Simulation summary

formula & symmetry & system & functional & result \\
\hline
Ba$_4$Ir$_4$Ga$_2$SiGe & I4mm & - & PET-OMat-S (machine-learned potential) & frequency of the lowest Γ-point optical mode (negative values denote imaginary frequencies) 65.66 1/cm \\
P$_4$Se$_3$ & Pnma & constrained to the As$_4$Se$_3$ lattice & HSE06+D3(BJ) & frequency of the lowest Γ-point optical mode (negative values denote imaginary frequencies) 27.02 1/cm \\
Li$_2$InAlS$_2$Se$_2$ & P1 & - & GGA-PBEsol & frequency of the lowest Γ-point optical mode (negative values denote imaginary frequencies) 76.00 1/cm \\
Pt3Cd & Pm-3m & on the lattice of Pt3In & PET-MAD-S 1.6 (machine-learned potential) & frequency of the lowest Γ-point optical mode (negative values denote imaginary frequencies) 107.5 1/cm \\
MgHf3C & Pm-3m & - & PET-MAD-S 1.6 (machine-learned potential) & frequency of the lowest Γ-point optical mode (negative values denote imaginary frequencies) 127.1 1/cm \\
CsAgC$_2$ & P4/mmm & - & r²SCAN & frequency of the lowest Γ-point optical mode (negative values denote imaginary frequencies) 29.97 1/cm \\
Al$_7$N$_4$Sb$_3$ & R3m & - & GGA-PBEsol & frequency of the lowest Γ-point optical mode (negative values denote imaginary frequencies) -38.86 1/cm \\
KAg$_2$Sb & Fm$\bar{3}$m & - & r²SCAN & frequency of the lowest Γ-point optical mode (negative values denote imaginary frequencies) 22.92 1/cm \\
TiNb$_2$Si$_2$C$_5$ & R3m & - & GGA-PBEsol & frequency of the lowest Γ-point optical mode (negative values denote imaginary frequencies) 64.20 1/cm \\
PtS & P4$_2$/mmc & - & PET-MAD-S 1.6 (machine-learned potential) & frequency of the lowest Γ-point optical mode (negative values denote imaginary frequencies) 106.1 1/cm \\
AlB4N5 & I-4m2 & -2.25% biaxial strain in the (001) plane & r²SCAN & frequency of the lowest Γ-point optical mode (negative values denote imaginary frequencies) 249.3 1/cm; average high-frequency dielectric constant 4.524; static refractive index n(0) averaged over directions 2.127; n$_e$ − n$_o$ 0.037 \\
Zn3SSeTe & Cm & - & GGA-PBEsol & frequency of the lowest Γ-point optical mode (negative values denote imaginary frequencies) 59.47 1/cm \\
YAuOS & R-3m & - & GGA-PBEsol & frequency of the lowest Γ-point optical mode (negative values denote imaginary frequencies) -51.57 1/cm \\
Ag$_2$MgGeTe$_4$ & I$\bar{4}$ & - & r²SCAN & frequency of the lowest Γ-point optical mode (negative values denote imaginary frequencies) 26.42 1/cm \\
Al$_3$PAs$_2$ & Imm2 & - & GFN1-xTB (tight binding) & frequency of the lowest Γ-point optical mode (negative values denote imaginary frequencies) 67.68 1/cm \\
LiAl$_2$S$_3$I & Cm & - & r²SCAN & frequency of the lowest Γ-point optical mode (negative values denote imaginary frequencies) 43.13 1/cm; average high-frequency dielectric constant 4.094; static refractive index n(0) averaged over directions 2.023 \\